DFT results

| Compound | Symmetry | Theory | Calculated whole band gap of the insulating spin [eV] |
|---|---|---|---|
| Li3Mn2Cl8 | C2/m | r2SCAN+U | 4.32 |
| Cu6RhF12 | R-3 | r2SCAN | 2.19 |